First-principles data

r2SCAN meta-GGA predicts that TbZnSn₂ (P4/nmm, tetragonal) has a unit cell volume of 185.7 Å³ and a number of atoms in the cell of 8.

DFT (PBE) predicts that TiBi₂S₆ (Fdd2, orthorhombic) has a volume of the conventional unit cell of 2575 Å³ and a number of atoms in the cell of 72.

DFT-LDA gives rock salt GeSe a cell volume of 167.8 Å³ and a number of atoms in the cell of 8.

HSE06 hybrid DFT predicts that Bi₂S₂Te (Immm, orthorhombic) has a cell volume (10 atoms) of 324.5 Å³.